According to r2SCAN+U with the gap of HSE06, with independent particles, PbCrO$_{4}$B [Pnma] has a 193 nm k value of the film of 0.87 and a refractive index n of the film at 193 nm of 2.72.